First-principles data

At the r2SCAN+SOC level, Nb<sub>2</sub>W<sub>2</sub>CN<sub>2</sub> (C2, monoclinic) (C2 ordered phase) shows a D(E) averaged from about 0.4 eV below to about 0.4 eV above E<sub>F</sub> of 0.334 states/eV per atom.

At the r²SCAN level, NaPd6Au (Fm-3m) shows a volumetric mass density of 11.52 g cm⁻³, an energy relative to competing phases of 50 meV per atom, a cohesive energy (E<sub>coh</sub>) of 3.72 eV per atom and a DOS at E<sub>F</sub> of 0.98 per eV per atom.

At the r²SCAN level, La<sub>5</sub>NiAg<sub>4</sub> intermetallic (P4/mmm, tetragonal) shows a heat of formation of -0.24 eV per atom.

At the r²SCAN level, La<sub>5</sub>RhIr<sub>2</sub> intermetallic (Cmcm, orthorhombic) shows a D(E<sub>F</sub>) of 0.63 per eV per atom.

At the HSE06 level, Ti<sub>6</sub>PtSn intermetallic (Pm-3, cubic) shows a D(E) averaged from about 0.4 eV below to about 0.4 eV above E<sub>F</sub> of 0.589 states/eV per atom.

At the TPSS level, AlB2-type VB<sub>2</sub> (P6/mmm, hexagonal) shows a D(E) averaged from about 0.2 eV below to about 0.2 eV above E<sub>F</sub> of 0.405 states/eV per atom and a mean Fermi velocity ⟨v<sub>F</sub>⟩ of 4.968 10⁵ m/s.

According to r2SCAN+rVV10, melt-quenched amorphous Si<sub>0.56</sub>B<sub>0.25</sub>P<sub>0.1</sub>Li<sub>0.09</sub>O<sub>1.79</sub> (remark: a learned potential made the glass; the cells have voids; this method failed its lab check; its conductivities tend to be low) has an Allen-Feldman thermal conductivity at 600 K of 0.986 W/m·K.

According to derived from HSE06, and from the study of doping limits (r2SCAN, against HSE06's band edges), ilmenite LiNbO<sub>3</sub> has a doping-limit window width of 2.25 eV.

At the r²SCAN level, the titanium ruthenium silicide TiRuSi (P-62m, hexagonal) shows a D(E) averaged from about 0.2 eV below to about 0.2 eV above E<sub>F</sub> of 0.570 states/eV per atom.

According to r2SCAN+rVV10, Fm-3m Al(111) on Cmc21 Mg2PN3(100), fit 2 has a d<sub>min</sub> (film–substrate) of 2.04 Å and an interface dipole barrier of 2.70 eV.

According to r2SCAN+rVV10 with HSE06 band edges, BN(110) (F-43m) on top of AlSb(110) (F-43m) has a valence band offset ΔE<sub>v</sub> (positive if lower in AlSb) of -2.53 eV and a conduction band offset ΔE<sub>c</sub> (positive if lower in AlSb) of 1.71 eV.

At the r²SCAN level, Ca3Ni4As4 (Immm) shows a heat of formation of -0.83 eV per atom.

According to HSE06, HgB2C8N8 (P-3m1) has a theoretical band gap of 6.38 eV.

At the r2SCAN+rVV10 with HSE06 band edges level, zirconium on the lanthanum site in calcium lanthanum silver telluride CaLaAgTe<sub>3</sub> (P2<sub>1</sub>/m, monoclinic) shows a (+/0) donor level above the valence band of 1.02 eV and a donor ionization energy (+/0) of 0.23 eV.

According to r2SCAN+rVV10, UO<sub>2</sub>F<sub>2</sub>(0001) (R-3m) with an Ag(111) (Fm-3m) overlayer has a d<sub>min</sub> (film–substrate) of 2.41 Å and an interface dipole barrier of -1.83 eV.

According to r2SCAN+rVV10, the gold indium zirconium telluride AuInZrTe<sub>3</sub> (P2<sub>1</sub>/m, monoclinic) has an E above hull of 87 meV per atom, a cohesive energy (E<sub>coh</sub>) of 3.92 eV per atom, a volumetric mass density of 7.60 g cm⁻³ and a ΔH<sub>f</sub> (incl. SOC) of -0.583 eV per atom.

At the GGA-PBEsol level, Hg<sub>6</sub>S<sub>3</sub>SeTe<sub>2</sub> (P3m1, trigonal) shows a bulk modulus K of 50 GPa.

According to r²SCAN, the calcium rhodium carbide CaRh<sub>3</sub>C (Pm-3m, cubic) has a C<sub>abs</sub>/V of a small sphere in water (400–700 nm) of 14 μm²/μm³ and a C<sub>abs</sub>/V of a small sphere in water (700–1350 nm) of 3.9 μm²/μm³.

At the r2SCAN+U shifted to the HSE06 gap level, K<sub>3</sub>WCl<sub>2</sub>F<sub>6</sub> (P-3m1, trigonal) shows a refractive index for 589 nm light polarised normal to the c axis of 1.60 and a refractive index for 589 nm light polarised parallel to the c-axis of 1.59.

At the r2SCAN shifted to the HSE06 gap level, the rubidium calcium neptunium oxide RbCa<sub>2</sub>NpO<sub>6</sub> (R3, rhombohedral) shows a direct absorption edge (α = 1 μm⁻¹) of 3.37 eV, a theoretical E<sub>onset</sub> − E<sub>g</sub> of 0.07 eV, a direct absorption edge (α = 10 μm⁻¹) of 4.30 eV, a coefficient of direct absorption for 589 nm light of 0.00 per μm and an ideal solar cell efficiency for a 0.5 μm thick absorber with direct absorption only of 1.6 %.

At the r²SCAN level, Y<sub>3</sub>Pd<sub>2</sub>Au intermetallic (Cmmm, orthorhombic) shows an ε<sub>2</sub> at 0.5 eV excluding the intraband (Drude) term of 33, an ε<sub>2</sub> at 0.75 eV excluding the intraband (Drude) term of 11, an ε<sub>2</sub> at 1 eV excluding the intraband (Drude) term of 8.0, an ε<sub>2</sub> at 1.25 eV excluding the intraband (Drude) term of 8.2, an ε<sub>2</sub> at 1.5 eV excluding the intraband (Drude) term of 7.0 and an ε<sub>2</sub> at 2 eV excluding the intraband (Drude) term of 7.7.

At the r²SCAN level, the 193Ir Mössbauer spectrum of Co3Ni2Ir2 (C2/m) shows an Ir IS vs. Ir metal of 0.73 mm/s.

At the GGA-PBEsol level, HfNbN2 (P-3m1) shows a heat of formation of -1.56 eV per atom.

According to HSE06 with r2SCAN's spin-orbit shift, the MoO<sub>3</sub>/BiTeI vdW heterojunction (remark: unreliable, as it has next to no gap) has a theoretical band gap of BiTeI of 1.17 eV and a theoretical band gap of MoO<sub>3</sub> of 3.04 eV.

According to GGA-PBEsol, GaSnBi (I4mm) has a theoretical band gap of 0.00 eV.

According to r²SCAN, CaLaY<sub>2</sub> intermetallic (P4mm, tetragonal) (remark: metallic, and in good metals electrons carry most of the heat) has a ratio of bulk to shear moduli (K/G) of 1.52, a longitudinal sound velocity v<sub>L</sub> of 3.67 km/s, a S-wave velocity V<sub>S</sub> of 2.17 km/s, an average speed of sound of 2.40 km/s, a T<sub>D</sub> of 215 K and a minimum lattice thermal conductivity of 0.40 W/m·K.

According to r2SCAN+rVV10, Ba<sub>3</sub>Pd<sub>2</sub>Bi<sub>4</sub> intermetallic (C2/m, monoclinic) has a Bi 6p electron count per atom (filled states) of 4.0 and a centroid of the occupied Bi 6p PDOS (E<sub>F</sub> = 0) of -2.41 eV.

At the PET-OMAD-S (machine-learned potential) level, In2Al2NP3 (Amm2) (remark: without LO-TO splitting) shows a maximum zone-center phonon frequency (no LO-TO splitting) of 586 cm⁻¹.

At the r2SCAN+rVV10 with HSE06 band edges level, Na vacancy in CsNaTe (P4/nmm) (remark: further charges may be stable) shows a ZPL (e⁻ capture at q = 0) of 2.13 eV, a relaxation energy for electron capture in charge state 0 of 0.36 eV, a mean phonon energy ħω for electron capture at q = 0 of 15 meV, a Huang–Rhys factor (lower bound) for electron capture in the 0 charge state of 24.6, a classical ΔE<sub>b</sub> for nonradiative electron capture at charge 0 of 2.17 eV and a PL peak position for radiative electron capture by the 0 charge state of 1.77 eV.

At the r2SCAN+rVV10 level, the potassium cerium thorium telluride KCeThTe<sub>6</sub> (Amm2, orthorhombic) shows a D(E<sub>F</sub>) of 0.40 per eV per atom.

According to r2SCAN+rVV10 shifted to the HSE06 gap, C20H24Cl4N2O4Pd (P-1) has a static refractive index n(0) of 1.86, an ε<sub>∞</sub> of 3.46, a RI at 589 nm of 1.94, a Δn (long-wavelength limit) of 0.416, a birefringence at 589 nm of 0.488 and a constringence of 13.

According to r2SCAN+rVV10 shifted to the HSE06 gap, (C6H4O2)(C6I2F4) (P-1) has a theoretical E<sub>onset</sub> − E<sub>g</sub> of 0.16 eV, a direct absorption edge (α = 10 μm⁻¹) of 3.95 eV and an ideal solar cell efficiency for a 0.5 μm thick absorber with direct absorption only of 16.4 %.